r2SCAN meta-GGA run on Pd3PtAl3Si (R3) finished: quadrupole coupling size (Al) = 5.09 MHz, highest NQR line (Al) = 1.45 MHz, field gradient Vzz (Si) = -2.62 ×10²¹ V/m², field gradient's asymmetry (Si) = 0.00
r2SCAN meta-GGA run on Li2AgTcF8 (Cmmm) finished: calculated least direct gap = 0.70 eV
r2SCAN+SOC run on VFeRu2 (Fm-3m) finished: spin magnetisation = 1.03 T
DFT-LDA run on CuAu-type In0.5Ga0.5P finished: calculated band gap = 0.9 eV; vs observed: In0.5Ga0.5P (phase not stated): band gap = 1.8 eV
r2SCAN+rVV10 run on Rb2MgZnP2 (Ibam) finished: distance to the next valence band = 0.00 eV
r2SCAN+rVV10 run on C2H8Cl2CoN4S2 (Cc) finished: other spins edge below the valence band top = 0.55 eV, other spins edge above the conduction band bottom = 1.82 eV
r2SCAN meta-GGA run on MgFeRh4Ga2 (P4/mmm) finished: bulk modulus = 195 GPa
r2SCAN meta-GGA run on strontium nitrate (Fdd2) (remark: has imaginary modes) finished: most imaginary phonon frequency = -18 cm-1, highest phonon frequency = 1547 cm-1, highest longitudinal phonon frequency at gamma = 1547 cm-1